When Al3O3N (R-3m) (temperature: 300, mass of: Al, mass: 69.7) is calculated with Boltzmann equation in the hybrid HSE06, with Al's mass set to 69.7, the mean lattice thermal conductivity at 300 K by the Boltzmann equation in HSE06, with one element's mass changed is 31.82 W/(m K), the lattice thermal conductivity in its best direction at 300 K by the Boltzmann equation in HSE06, with one element's mass changed is 33.85 W/(m K), the lattice thermal conductivity in its worst direction at 300 K by the Boltzmann equation in HSE06, with one element's mass changed is 30.81 W/(m K), the ratio of the best direction's lattice thermal conductivity to the worst's at 300 K by the Boltzmann equation in HSE06, with one element's mass changed is 1.10, the mean lattice thermal conductivity with one isotope of each element at 300 K by the Boltzmann equation in HSE06, with one element's mass changed is 31.83 W/(m K) and the mean width of the phonons, as a share of their frequency, at 300 K by the Boltzmann equation in HSE06, with one element's mass changed is 1.20 %.
We ran Boltzmann equation in the hybrid HSE06, with O's mass set to 28 on delafossite CuRhO2 (R-3m) (temperature: 300, mass of: O, mass: 28.0) and found that its mean lattice thermal conductivity at 300 K by the Boltzmann equation in HSE06, with one element's mass changed is 84.54 W/(m K), its lattice thermal conductivity in its best direction at 300 K by the Boltzmann equation in HSE06, with one element's mass changed is 89.08 W/(m K), its lattice thermal conductivity in its worst direction at 300 K by the Boltzmann equation in HSE06, with one element's mass changed is 75.45 W/(m K), its ratio of the best direction's lattice thermal conductivity to the worst's at 300 K by the Boltzmann equation in HSE06, with one element's mass changed is 1.18, its mean lattice thermal conductivity with one isotope of each element at 300 K by the Boltzmann equation in HSE06, with one element's mass changed is 86.40 W/(m K) and its mean width of the phonons, as a share of their frequency, at 300 K by the Boltzmann equation in HSE06, with one element's mass changed is 0.42 %.